Simulation summary

Formula, Symmetry, Functional, Field gradient Vzz (Rh) [×10²¹ V/m²], Field gradient's asymmetry (Rh)
Mg5Pt4Rh, "P4/mmm, no. 123", r2SCAN, 0.86, 0.00